First-principles data

Formula; Symmetry; Method; Remark; Result
Ag3Al7; P-1, #2; r2SCAN meta-GGA; -; "unit cell volume 163.2 Å³; number of atoms in the cell 10"
Sr2OI2; Cmmm, #65; DFT (PBEsol); -; unit cell volume (10 atoms) 303.9 Å³
Rh3Pt3Au2Zn4; I4/mmm; HSE06 hybrid DFT; -; "unit cell volume 348.7 Å³; number of atoms in the cell 24"
ordered Al0.25Ga0.75P; P-43m, #215; MACE-MPA-0+D3(BJ) (machine-learned potential); -; unit cell volume (8 atoms) 161.9 Å³
WZ gallium arsenide; -; DFT (PBE); -; "unit cell volume 96.94 Å³; number of atoms in the cell 4"
C4H12Cl4S2Sn; P2_1/c, #14; r²SCAN+rVV10; -; "unit cell volume 604.0 Å³; number of formula units Z 2"
MgV2H6; R-3m, #166; r2SCAN meta-GGA; -; "unit cell volume (hexagonal axes, 27 atoms) 178.2 Å³; volume per atom 6.600 Å³"
Sr2Zn2BiAsF2; Imma; SevenNet-0 (machine-learned potential); -; "unit cell volume 704.9 Å³; number of formula units Z 4; volume per atom 22.03 Å³"
RaAgTeF; P4/nmm; r²SCAN+rVV10; -; unit cell volume (8 atoms) 206.7 Å³
calcium peroxide; I4/mmm, #139; r2SCAN meta-GGA; -; "unit cell volume 71.94 Å³; number of atoms in the cell 6"
Zr2WC2; P4/mbm; r²SCAN+SOC; -; "unit cell volume 129.9 Å³; number of atoms in the cell 10"
Pb4Sn3Se7; R-3m; DFT-LDA; -; "unit cell volume (hexagonal axes) 1123 Å³; number of formula units Z 3"
Ta2TiVO8; Cmmm, #65; HISS; -; "unit cell volume (Z = 2) 267.5 Å³; volume per atom 11.14 Å³"
ZnGa2TiO6; P21/c; r2SCAN meta-GGA; -; "unit cell volume (Z = 4) 432.4 Å³; volume per atom 10.81 Å³"
Fe2IrCl8; Cm; r²SCAN+U+rVV10; -; "unit cell volume 543.4 Å³; number of atoms in the cell 22"
MgAuIn; F-43m, #216; r2SCAN meta-GGA; -; "unit cell volume 268.0 Å³; number of atoms in the cell 12"
HgSb2Se2Cl2; C2/m, #12; DFT (PBEsol); -; "unit cell volume 382.3 Å³; number of formula units Z 2; volume per atom 27.31 Å³"
carbon; Cmcm, #63; CHGNet 0.3.0 (machine-learned potential); -; unit cell volume (24 atoms) 149.9 Å³
Pb2TiSiO6; P4/mmm, #123; SevenNet-l3i5 (machine-learned potential); -; "unit cell volume 115.0 Å³; number of atoms in the cell 10"
ZrTl; P4/nmm; r2SCAN meta-GGA; -; "unit cell volume (4 atoms) 95.23 Å³; volume per atom 23.81 Å³"
Sc2V3O8; C2/m; r2SCAN meta-GGA; -; "unit cell volume 281.8 Å³; number of formula units Z 2"
ZrHfCu; I4mm, #107; DFT (PBEsol); -; "unit cell volume 110.1 Å³; number of atoms in the cell 6; volume per atom 18.36 Å³"
cadmium oxide; P3m1, #156; HSE06 hybrid DFT; -; "unit cell volume 163.3 Å³; number of atoms in the cell 10"
FeCu2Al2; I4/mmm; r2SCAN meta-GGA; -; "unit cell volume 120.6 Å³; number of atoms in the cell 10; volume per atom 12.06 Å³"
α-tin monoselenide; Pnma, #62; r²SCAN+rVV10; -; "unit cell volume (8 atoms) 217.4 Å³; volume per atom 27.18 Å³"
AlGa3O6; Cm, #8; DFT-LDA; -; "unit cell volume 204.7 Å³; number of formula units Z 2"
silicon tetrabromide; I-43m, #217; r²SCAN+D3(BJ); doubtful: two programs disagree under rev-vdW-DF2; "unit cell volume 388.7 Å³; number of formula units Z 2"
Ta3TeS; Cmcm; HSE06+D3(BJ); -; unit cell volume (Z = 4) 379.7 Å³
Mg3ZrAg2; P4/mmm; r2SCAN meta-GGA; -; "unit cell volume (6 atoms) 117.3 Å³; volume per atom 19.55 Å³"
hafnium disulfide; P6_3mc, #186; r²SCAN+D4; -; "unit cell volume (Z = 2) 138.4 Å³; volume per atom 23.06 Å³"
hafnium lead carbide MAX phase; -; OFR2; -; unit cell volume (8 atoms) 140.8 Å³
Sc4SbTe3; I4/mmm, #139; r²SCAN+rVV10; -; unit cell volume (Z = 2) 402.6 Å³